DFT results

## Hf2TiCo2Si3 (space group Cmcm)
DFT (r2SCAN) results
EFG Vzz (Hf): 9.30 ×10²¹ V/m²
EFG asymmetry parameter η at the Hf site: 0.17
magnitude of e²qQ/h at the Hf site: 758 MHz
highest ν_NQR(Hf): 162 MHz
EFG Vzz (Ti): 2.62 ×10²¹ V/m²
EFG asymmetry parameter η at the Ti site: 0.91

## Ba6Sb2PBr3 (space group C2/m)
r²SCAN+rVV10 results
EFG Vzz (Sb): 5.40 ×10²¹ V/m²
EFG asymmetry parameter η at the Sb site: 0.02
magnitude of e²qQ/h at the Sb site: 70.8 MHz
highest ν_NQR(Sb): 21.3 MHz
EFG Vzz (P): 1.30 ×10²¹ V/m²
EFG asymmetry parameter η at the P site: 0.09

## CaMg2Au (space group Cmcm)
DFT (r2SCAN) results
EFG Vzz (Ca): 2.43 ×10²¹ V/m²
EFG asymmetry parameter η at the Ca site: 0.60
magnitude of e²qQ/h at the Ca site: 2.40 MHz
highest ν_NQR(Ca): 0.494 MHz
EFG Vzz (Mg): -0.94 ×10²¹ V/m²
EFG asymmetry parameter η at the Mg site: 0.94

## BaCa(HPO4)2 (space group P21/c)
DFT (r2SCAN) results
EFG Vzz (Ba): -10.6 ×10²¹ V/m²
EFG asymmetry parameter η at the Ba site: 0.13
magnitude of e²qQ/h at the Ba site: 60.7 MHz
highest ν_NQR(Ba): 30.4 MHz
EFG Vzz (Ca): 2.30 ×10²¹ V/m²
EFG asymmetry parameter η at the Ca site: 0.74